Q: What does PET-OMat-S (machine-learned potential) give for trigonal CrMoSi₄C₆ in P3m1?
A: The volume of the unit cell is 132.2 Å³ and the number of atoms in the cell is 12.

Q: What does DFT-r2SCAN give for hexagonal LuCdAl in P6₃mc?
A: The cell volume V is 130.1 Å³ and the number of formula units Z is 2.

Q: What does r²SCAN+rVV10 give for beta-germanium monotelluride?
A: The unit cell volume is 210.1 Å³ and the number of atoms in the cell is 8.

Task: estimate the EAM (force field) result for monoclinic Ta₂CuPdAl₂ in C2/m (remark: doubtful: it relaxed to a cell whose proportions differ from the given one's by over 8%).
Answer: cell volume (Z = 2) 192.9 Å³

Q: What does DFT-r2SCAN give for orthorhombic CaPt₅B₂ in Immm?
A: The unit cell volume is 234.1 Å³ and the number of formula units Z is 2.

Q: What does DFT-r2SCAN give for orthorhombic V₆CrOsRu₄ in Immm?
A: The cell volume is 315.7 Å³ and the number of formula units Z is 2.

Q: What does MACE-MPA-0+D3(BJ) (machine-learned potential) give for tetragonal YLuAl₂O₆ in I4̄2m?
A: The conventional cell volume (20 atoms) is 197.9 Å³.

Task: estimate the PET-OMat-S (machine-learned potential) result for MnSe in R-3m.
Answer: unit cell volume (hexagonal axes) 119.6 Å³, number of atoms in the cell 6 and volume per atom 19.93 Å³

Q: What does r²SCAN+U give for Y4CuFe3O12 in P-1?
A: The unit cell volume is 223.0 Å³, the number of atoms in the cell is 20 and the volume per atom is 11.15 Å³.

Q: What does DFT-PBEsol give for NbCo2Cu in Fm-3m?
A: The unit-cell volume (Z = 4) is 192.4 Å³.

Q: What does DFT-PBEsol give for hexagonal tungstic oxide in P6/mmm?
A: The unit cell volume (Z = 3) is 180.8 Å³.

Q: What does rVV10 give for monoclinic TiZrS₃Se in Cm?
A: The unit cell volume is 265.4 Å³ and the number of formula units Z is 2.